DD-r2SCANH with spin-orbit coupling predicts that rhombohedral RbTlO2 (R-3m) has a smallest vertical gap relative to the band gap Eg, both from DD-r2SCANH of 0.11 eV.
DD-r2SCANH with spin-orbit coupling gives orthorhombic zirconium titanate (Pnc2) a smallest vertical gap relative to the band gap Eg, both from DD-r2SCANH of 0.00 eV.
DD-r2SCANH with spin-orbit coupling predicts that tetragonal Cs2CaCl4 (I4/mmm) has a smallest vertical gap relative to the band gap Eg, both from DD-r2SCANH of 0.04 eV.
DD-r2SCANH with spin-orbit coupling predicts that triclinic LuYB2O6 (P-1) has a smallest vertical gap relative to the band gap Eg, both from DD-r2SCANH of 0.04 eV.
DD-r2SCANH with spin-orbit coupling predicts that orthorhombic Sr2OBr2 (Ibam) has a smallest vertical gap relative to the band gap Eg, both from DD-r2SCANH of 0.00 eV.
DD-r2SCANH with spin-orbit coupling gives Ba2YTaO6 (Fm-3m) a smallest vertical gap relative to the band gap Eg, both from DD-r2SCANH of 0.00 eV.
DD-r2SCANH gives cubic magnesium hexafluorotitanate (Fm-3m) a smallest vertical gap relative to the band gap Eg, both from DD-r2SCANH of 0.00 eV.
DD-r2SCANH with spin-orbit coupling predicts that monoclinic NaLiGa2Te4 (C2) has a smallest vertical gap relative to the band gap Eg, both from DD-r2SCANH of 0.00 eV.
DD-r2SCANH with spin-orbit coupling gives rhombohedral Th2COF2 (R3m) a smallest vertical gap relative to the band gap Eg, both from DD-r2SCANH of 0.34 eV.
DD-r2SCANH with spin-orbit coupling gives trigonal LiYZnN2 (P3m1) a smallest vertical gap relative to the band gap Eg, both from DD-r2SCANH of 0.00 eV.
DD-r2SCANH with spin-orbit coupling predicts that rock-salt strontium oxide has a smallest vertical gap relative to the band gap Eg, both from DD-r2SCANH of 0.08 eV.
DD-r2SCANH with spin-orbit coupling predicts that chalcopyrite LiInTe2 (I-42d) has a smallest vertical gap relative to the band gap Eg, both from DD-r2SCANH of 0.00 eV.
DD-r2SCANH with spin-orbit coupling predicts that triclinic Sb3AsO2S4 (P-1) has a smallest vertical gap relative to the band gap Eg, both from DD-r2SCANH of 0.00 eV.
DD-r2SCANH predicts that orthorhombic K4S3Cl2 (Cmc2_1) has a smallest vertical gap relative to the band gap Eg, both from DD-r2SCANH of 0.05 eV.
DD-r2SCANH with spin-orbit coupling gives trigonal ZrTi2S6 (P-31m) a smallest vertical gap relative to the band gap Eg, both from DD-r2SCANH of 0.38 eV.
DD-r2SCANH with spin-orbit coupling gives delafossite LuAgO2 a smallest vertical gap relative to the band gap Eg, both from DD-r2SCANH of 0.87 eV.
DD-r2SCANH with spin-orbit coupling predicts that tetragonal KAg2PS4 (I-42m) has a smallest vertical gap relative to the band gap Eg, both from DD-r2SCANH of 0.44 eV.
DD-r2SCANH gives orthorhombic Na9H4F5 (Pmmn) a smallest vertical gap relative to the band gap Eg, both from DD-r2SCANH of 0.25 eV.
DD-r2SCANH with spin-orbit coupling gives cubic Be3WN4 (P-43m) a smallest vertical gap relative to the band gap Eg, both from DD-r2SCANH of 0.08 eV.
DD-r2SCANH with spin-orbit coupling predicts that SrPb(CO3)2 (Pm) has a smallest vertical gap relative to the band gap Eg, both from DD-r2SCANH of 0.19 eV.
DD-r2SCANH with spin-orbit coupling gives cubic Li5Cu3S4 (P-43m) a smallest vertical gap relative to the band gap Eg, both from DD-r2SCANH of 0.00 eV.
DD-r2SCANH with spin-orbit coupling gives rhombohedral CsClF2 (R-3m) a smallest vertical gap relative to the band gap Eg, both from DD-r2SCANH of 0.11 eV.
DD-r2SCANH with spin-orbit coupling gives monoclinic Tl2SrHfS4 (C2/c) a smallest vertical gap relative to the band gap Eg, both from DD-r2SCANH of 0.37 eV.
DD-r2SCANH with spin-orbit coupling predicts that tetragonal LiZnIn2P3 (I-4m2) has a smallest vertical gap relative to the band gap Eg, both from DD-r2SCANH of 0.00 eV.
DD-r2SCANH with spin-orbit coupling gives tetragonal silver tetrafluoroaurate (I4/mcm) a smallest vertical gap relative to the band gap Eg, both from DD-r2SCANH of 0.00 eV.
DD-r2SCANH predicts that monoclinic diphosphorus trisulfide (C2) has a smallest vertical gap relative to the band gap Eg, both from DD-r2SCANH of 0.02 eV.
DD-r2SCANH with spin-orbit coupling gives trigonal AgBiP2Se6 (P312) a smallest vertical gap relative to the band gap Eg, both from DD-r2SCANH of 0.05 eV.
DD-r2SCANH with spin-orbit coupling predicts that ZrO2 (P42/nmc) has a smallest vertical gap relative to the band gap Eg, both from DD-r2SCANH of 0.08 eV.
DD-r2SCANH with spin-orbit coupling predicts that hexagonal Zn3WN4 (P6_3mc) has a smallest vertical gap relative to the band gap Eg, both from DD-r2SCANH of 0.10 eV.
DD-r2SCANH with spin-orbit coupling predicts that Hg2SnSe4 (I-4) has a smallest vertical gap relative to the band gap Eg, both from DD-r2SCANH of 0.00 eV.
DD-r2SCANH with spin-orbit coupling predicts that Ba2H2ICl (P4mm) has a smallest vertical gap relative to the band gap Eg, both from DD-r2SCANH of 0.00 eV.
DD-r2SCANH with spin-orbit coupling gives Cs2MoS4 (Pnma) a smallest vertical gap relative to the band gap Eg, both from DD-r2SCANH of 0.00 eV.